1. rhombohedral TbK2RbCl6 (space group R3): r2SCAN εs 6